At the r2SCAN+rVV10 level, SnCuTl2Br5 (space group Cmc21) shows an electric field gradient (EFG) V_zz at copper nuclei of 1.85 ×10²¹ V/m², an EFG asymmetry parameter η at the Cu site of 0.01, an absolute value of the nuclear quadrupole coupling constant of copper of 9.87 MHz, a position of the highest-frequency peak in the copper NQR spectrum of 4.93 MHz, an electric field gradient (EFG) V_zz at tin nuclei of -6.58 ×10²¹ V/m² and an EFG asymmetry parameter η at the Sn site of 0.18. At the r2SCAN level, ZnRuSc (space group Imma) shows an electric field gradient (EFG) V_zz at scandium nuclei of -1.29 ×10²¹ V/m², an EFG asymmetry parameter η at the Sc site of 0.36, an absolute value of the nuclear quadrupole coupling constant of scandium of 6.84 MHz, a position of the highest-frequency peak in the scandium NQR spectrum of 1.45 MHz, an electric field gradient (EFG) V_zz at ruthenium nuclei of -6.49 ×10²¹ V/m² and an EFG asymmetry parameter η at the Ru site of 0.10. At the r2SCAN level, Zr4MnNi (space group I422) shows an electric field gradient (EFG) V_zz at zirconium nuclei of -7.17 ×10²¹ V/m², an EFG asymmetry parameter η at the Zr site of 0.71, an absolute value of the nuclear quadrupole coupling constant of zirconium of 30.5 MHz, a position of the highest-frequency peak in the zirconium NQR spectrum of 8.47 MHz, an electric field gradient (EFG) V_zz at manganese nuclei of 2.22 ×10²¹ V/m² and an EFG asymmetry parameter η at the Mn site of 0.86. At the r2SCAN+U level, LiVMoO4Cl (space group P21/m) shows an electric field gradient (EFG) V_zz at lithium nuclei of 0.134 ×10²¹ V/m², an EFG asymmetry parameter η at the Li site of 0.71, an absolute value of the nuclear quadrupole coupling constant of lithium of 0.130 MHz, a position of the highest-frequency peak in the lithium NQR spectrum of 0.070 MHz, an electric field gradient (EFG) V_zz at vanadium nuclei of 5.67 ×10²¹ V/m² and an EFG asymmetry parameter η at the V site of 0.04. At the r2SCAN+rVV10 level, Ag2BaSiSe4 (space group I222) shows an electric field gradient (EFG) V_zz at silicon nuclei of 0.63 ×10²¹ V/m², an EFG asymmetry parameter η at the Si site of 0.00, an electric field gradient (EFG) V_zz at selenium nuclei of 23.1 ×10²¹ V/m² and an EFG asymmetry parameter η at the Se site of 0.79. At the r2SCAN level, MgRuB4 (space group Pbam) shows an electric field gradient (EFG) V_zz at magnesium nuclei of -0.48 ×10²¹ V/m², an EFG asymmetry parameter η at the Mg site of 0.71, an absolute value of the nuclear quadrupole coupling constant of magnesium of 2.31 MHz, a position of the highest-frequency peak in the magnesium NQR spectrum of 0.641 MHz, an electric field gradient (EFG) V_zz at ruthenium nuclei of -1.20 ×10²¹ V/m² and an EFG asymmetry parameter η at the Ru site of 0.54. According to r2SCAN, Pt2CeGeSi (space group P4/nmm) has an electric field gradient (EFG) V_zz at germanium nuclei of -7.50 ×10²¹ V/m², an EFG asymmetry parameter η at the Ge site of 0.02, an absolute value of the nuclear quadrupole coupling constant of germanium of 35.6 MHz, a position of the highest-frequency peak in the germanium NQR spectrum of 5.93 MHz, an electric field gradient (EFG) V_zz at silicon nuclei of -0.94 ×10²¹ V/m² and an EFG asymmetry parameter η at the Si site of 0.05. At the r2SCAN+U level, CoCu2B2O6 (space group P21/c) shows an electric field gradient (EFG) V_zz at cobalt nuclei of 10.0 ×10²¹ V/m², an EFG asymmetry parameter η at the Co site of 0.36, an absolute value of the nuclear quadrupole coupling constant of cobalt of 102 MHz and a position of the highest-frequency peak in the cobalt NQR spectrum of 21.5 MHz. At the r2SCAN level, Np2O2S (space group P-3m1) shows an electric field gradient (EFG) V_zz at oxygen nuclei of 0.54 ×10²¹ V/m², an EFG asymmetry parameter η at the O site of 0.95, an absolute value of the nuclear quadrupole coupling constant of oxygen of 0.336 MHz, a position of the highest-frequency peak in the oxygen NQR spectrum of 0.090 MHz, an electric field gradient (EFG) V_zz at sulfur nuclei of 1.38 ×10²¹ V/m² and an EFG asymmetry parameter η at the S site of 0.12. At the r2SCAN level, Al5Fe6Nb (space group Immm) shows an electric field gradient (EFG) V_zz at niobium nuclei of -2.63 ×10²¹ V/m², an EFG asymmetry parameter η at the Nb site of 0.57, an absolute value of the nuclear quadrupole coupling constant of niobium of 20.3 MHz and a position of the highest-frequency peak in the niobium NQR spectrum of 3.30 MHz. At the r2SCAN+rVV10 level, BiSrBS4 (space group C2/m) shows an electric field gradient (EFG) V_zz at strontium nuclei of -1.60 ×10²¹ V/m², an EFG asymmetry parameter η at the Sr site of 0.83, an absolute value of the nuclear quadrupole coupling constant of strontium of 11.8 MHz, a position of the highest-frequency peak in the strontium NQR spectrum of 1.86 MHz, an electric field gradient (EFG) V_zz at bismuth nuclei of -46.8 ×10²¹ V/m² and an EFG asymmetry parameter η at the Bi site of 0.53. At the r2SCAN+U+rVV10 level, Fr2MnBr6 (space group Fm-3m) shows an electric field gradient (EFG) V_zz at francium nuclei of 0.006 ×10²¹ V/m², an EFG asymmetry parameter η at the Fr site of 0.00, an electric field gradient (EFG) V_zz at manganese nuclei of 0.00 ×10²¹ V/m², an electric field gradient (EFG) V_zz at bromine nuclei of 42.7 ×10²¹ V/m², an EFG asymmetry parameter η at the Br site of 0.00 and an absolute value of the nuclear quadrupole coupling constant of bromine of 319 MHz. At the r2SCAN level, orthorhombic indium tungstate shows an electric field gradient (EFG) V_zz at indium nuclei of 1.11 ×10²¹ V/m², an EFG asymmetry parameter η at the In site of 0.11, an absolute value of the nuclear quadrupole coupling constant of indium of 20.7 MHz and a position of the highest-frequency peak in the indium NQR spectrum of 3.44 MHz. According to r2SCAN+rVV10, TiO7I2 (space group Cmc21) has an electric field gradient (EFG) V_zz at titanium nuclei of -8.27 ×10²¹ V/m², an EFG asymmetry parameter η at the Ti site of 0.05, an absolute value of the nuclear quadrupole coupling constant of titanium of 49.4 MHz, a position of the highest-frequency peak in the titanium NQR spectrum of 10.6 MHz, an electric field gradient (EFG) V_zz at iodine nuclei of -58.5 ×10²¹ V/m² and an EFG asymmetry parameter η at the I site of 0.32. At the r2SCAN level, Ca6In2NF (space group Fm-3m) shows an electric field gradient (EFG) V_zz at calcium nuclei of -2.32 ×10²¹ V/m², an EFG asymmetry parameter η at the Ca site of 0.00, an absolute value of the nuclear quadrupole coupling constant of calcium of 2.29 MHz, a position of the highest-frequency peak in the calcium NQR spectrum of 0.491 MHz, an electric field gradient (EFG) V_zz at indium nuclei of 0.00 ×10²¹ V/m² and an electric field gradient (EFG) V_zz at nitrogen nuclei of 0.00 ×10²¹ V/m². At the r2SCAN level, Y2Pt3Ge (space group R-3m) shows an electric field gradient (EFG) V_zz at yttrium nuclei of -1.03 ×10²¹ V/m², an EFG asymmetry parameter η at the Y site of 0.00, an electric field gradient (EFG) V_zz at germanium nuclei of 3.25 ×10²¹ V/m², an EFG asymmetry parameter η at the Ge site of 0.00, an absolute value of the nuclear quadrupole coupling constant of germanium of 15.4 MHz and a position of the highest-frequency peak in the germanium NQR spectrum of 2.57 MHz.